Calculated properties

formula, symmetry, case, theory, remark, result, measured
Ti4GeSi7, I212121, -, DFT-r2SCAN, -, unscreened plasma frequency 4.8 eV; rms electron speed at E_F 0.59 ×10⁶ m/s; logarithmic average phonon frequency ω_log 29 meV; ħω̄_2 33 meV; λ⟨ω²⟩ 330 meV²; phonon energy at which the cumulative electron-phonon coupling λ(ω) reaches half its total 30 meV, -
BaSrAl4, Imm2, -, DFT-r2SCAN, -, "bare conduction-electron plasma energy E_p 2.08 eV; minimum principal-axis bare plasma energy ħω_p,min 1.60 eV; lowest volume plasmon energy E_p 11.48 eV; total solar absorptance of an opaque surface 43 %; T_vis of a 10 nm film 14 %; spectral extent of optical hyperbolicity 0.00 eV", -
GaSiTe4, I-4, -, r2SCAN+rVV10, -, "absorption cross section per particle volume (C_abs/V) for a small sphere immersed in water, 400 to 700 nm 6.2 μm²/μm³; absorption cross section per particle volume (C_abs/V) for a small sphere immersed in water, 700 to 1350 nm 11 μm²/μm³", -
B2 Ir2 Rh1, P21/m, -, DFT-r2SCAN, -, per-atom electron population of the occupied Rh(4d) states 8.2; centroid of the occupied Rh 4d PDOS (E_F = 0) -2.75 eV; per-atom electron population of the occupied Ir(5d) states 7.8; centroid of the occupied Ir 5d PDOS (E_F = 0) -3.97 eV; per-atom electron population of the occupied B(2p) states 2.5; centroid of the occupied B 2p PDOS (E_F = 0) -5.51 eV, -
Co1 Ir2 La8 Ni1, Cmmm, -, DFT-r2SCAN, -, magnitude of C_Q(Ni) 26.8 MHz; highest zero-field quadrupole resonance frequency of the Ni nuclei 14.2 MHz, -
Cu1 Ni2 W1, I-4m2, -, DFT-PBEsol, -, lowest zone-centre optic mode frequency (negative when imaginary) 173.2 1/cm; phonon contribution to the basal-plane electrical resistivity at 300 K 30.07 μΩ cm; e-ph resistivity at 300 K (I ∥ c) 156.4 μΩ cm; dimensionless electron–phonon coupling λ_el-ph 0.488; electron mean free path at 300 K 3.210 nm, -
O4 Pd1 S1, P42/m, -, DFT-r2SCAN, -, m*_DOS (electrons) 12 m₀; conduction band effective density of states N_c at 300 K 1e+21 per cm³; energy separation between the two lowest conduction bands 0.00 eV; effective mass of a hole (m*_h) 3.7 m₀; hole density-of-states effective mass 5.9 m₀; VB effective density of states at 300 K 3.6e+20 per cm³, -
B1 Fe5 Si2, I4/mcm, -, "PBEsol+DMFT at 600 K with a fixed double counting, paramagnetic", -, "E_g (DMFT, paramagnetic) 0.0 eV; effective mass enhancement from dynamical mean-field theory 2.26; Sommerfeld parameter γ per f.u. in dynamical mean-field theory (DMFT) 70.0 mJ/(mol K²); largest equal-time local moment along one axis in DMFT 1.98 Bohr magnetons; largest long-lived local moment along one axis in paramagnetic DMFT 1.07 Bohr magnetons", -
Br1 O4 Y3, Cmcm, O_{i} defect, r2SCAN with HSE06 band edges, further charges may be stable, (2-/0) thermodynamic transition level above the valence band edge 2.84 eV; (2-/0) thermodynamic transition level below the conduction band edge 2.94 eV, -
Hf5 Te4, I4/m, -, DFT-r2SCAN, -, per-atom electron population of the occupied Hf(5d) states 3.3; centroid of the occupied Hf 5d PDOS (E_F = 0) -2.19 eV; per-atom electron population of the occupied Te(5s) states 1.7; centroid of the occupied Te 5s PDOS (E_F = 0) -12.56 eV; per-atom electron population of the occupied Te(5p) states 4.2; centroid of the occupied Te 5p PDOS (E_F = 0) -4.31 eV, -
Al2 Nb1 O8 V1, Pmma, biaxially strained by +1.2% in the (001) plane, DFT-HSE06, -, cell parameter a 5.874 Å; lattice parameter b 5.861 Å; lattice parameter c 8.026 Å; ρ_calc 3.916 g cm⁻³; mean NN distance 1.746 Å; shortest O–X distance (X in the first shell) 1.705 Å, -
Bi1 Ca2 O6 Os1, R-3, -, DFT-r2SCAN, -, bulk elastic modulus 135 GPa, -
As1 B2 K6 Sb3, P1, -, SevenNet-l3i5 (machine-learned potential), -, bulk elastic modulus 13 GPa, -
Hf2 Se7 Te1 Zr2, Pm, -, DFT (LDA), doubtful: it includes the strain energy of another functional's geometry, E_form -1.26 eV per atom, -
LaNbO4, I41/a, -, DFT-r2SCAN, elastically unstable, ρ_calc 5.78 g cm⁻³, "LaNbO4 (monoclinic, C2/c): density = 5.906 g/cm³ (powder, X-ray density, XRD unit cell)"
MgAgZn2, I4/mmm, -, DFT-r2SCAN, -, calculated band gap 0.00 eV, -